DFT results

Within DFT-r2SCAN, Ag4 Cd1 Sc5 in #123 is found to have a unit cell volume of 203.2 Å³ and a number of atoms in the cell of 10.

Within DFT-PBEsol, scheelite-type YVO4 is found to have a unit cell volume of 278.9 Å³ and a number of atoms in the cell of 24.

Within r2SCAN+rVV10, β-Cu(H2PO2)2 is found to have a unit cell volume of 451.9 Å³ and a number of formula units Z of 4.

Mo3 Ni1 Ti4 in #47 was studied in DFT-r2SCAN, where its unit cell volume (Z = 1) equals 120.8 Å³ and its volume per atom equals 15.10 Å³.

Within DFT (LDA), As3 Ga3 In1 N1 in #6 is found to have a unit cell volume of 160.8 Å³, a number of formula units Z of 1 and a volume per atom of 20.10 Å³.

Within DFT-HSE06, CuZn2AlSe4 in I-42m is found to have a unit cell volume (Z = 2) of 360.6 Å³.

Within vdW-DF2, Mg1 Pt2 Sr1 Ti1 in #119 is found to have a unit cell volume (Z = 2) of 229.7 Å³.

RbCa2AsSe in I-4m2 was studied in DFT-PBEsol, where its unit cell volume (Z = 2) equals 388.5 Å³.